First-principles data

Calculations on boron nitride (F$\bar{4}$3m) with PBEsol+D3(BJ) yield a conventional cell volume (Z = 4) of 46.35 Å³ and a volume per atom of 5.793 Å³. With DFT-r2SCAN, we obtain for MnInAl$_{2}$ (P4/nmm) a conventional cell volume of 1246 Å³, a number of formula units Z of 18 and a volume per atom of 17.31 Å³. With DFT-r2SCAN, we obtain for Na3AlO2(O2) (Imma) a conventional cell volume of 468.2 Å³ and a number of formula units Z of 4. Calculations on LuScTe (P4/nmm) with DFT (LDA) yield a conventional cell volume of 134.4 Å³ and a number of formula units Z of 2. Calculations on Rb$_{2}$HfCl$_{2}$I$_{4}$ (C2/m) with DFT-r2SCAN yield a conventional cell volume (18 atoms) of 695.1 Å³. With DFT-PBEsol, we obtain for ScZrV2Bi2 (I4mm) a conventional cell volume (Z = 2) of 242.2 Å³ and a volume per atom of 20.18 Å³. Calculations on HfC$_{2}$ (P6/mmm) with DFT-PBE yield a conventional cell volume (3 atoms) of 28.95 Å³. With DFT-r2SCAN, we obtain for NaLaTe$_{2}$ (P2$_{1}$/m) a conventional cell volume of 258.9 Å³, a number of atoms in the cell of 8 and a volume per atom of 32.36 Å³. With DFT-HSE06, we obtain for Sr3Ga2O6 (R-3) a conventional cell volume (hexagonal axes, Z = 9) of 1607 Å³ and a volume per atom of 16.23 Å³. Calculations on NiAs-type titanium monosulphide with DFT-PBE yield a conventional cell volume of 59.50 Å³, a number of atoms in the cell of 4 and a volume per atom of 14.87 Å³. With r2SCAN+rVV10, we obtain for Fr2PaTe3 (C2/m) a conventional cell volume (Z = 4) of 1097 Å³ and a volume per atom of 45.69 Å³. With DFT (LDA), we obtain for Au$_{5}$AgP (P4/mmm) a conventional cell volume (Z = 1) of 118.5 Å³. With DFT-r2SCAN, we obtain for BaCd$_{3}$Sn$_{2}$O$_{8}$ (Pm) a conventional cell volume (14 atoms) of 191.9 Å³ and a volume per atom of 13.71 Å³. With r2SCAN+D3(BJ)-ATM, we obtain for TiF$_{2}$Br$_{2}$ (Cmmm) a conventional cell volume (10 atoms) of 243.3 Å³ and a volume per atom of 24.33 Å³. With DFT-PBEsol, we obtain for Sc$_{4}$RuCu$_{2}$Zn (R$\bar{3}$m) a conventional cell volume (hexagonal axes) of 401.5 Å³ and a number of atoms in the cell of 24. With r2SCAN+D4, we obtain for In5AsSb4 (I-4) a conventional cell volume (20 atoms) of 667.5 Å³.